| formula | functional | thermal ionisation energy of the first trapped electron [eV] | relaxation energy (1st e⁻) [eV] | optical depth of the first trapped electron [eV] | binding energy [eV] |
|---|---|---|---|---|---|
| threefold F beside Sn and Sc in polar HfO2 at Δμ(O) = −2 eV | HSE06 | 1.60 | 1.41 | 3.01 | 0.267 |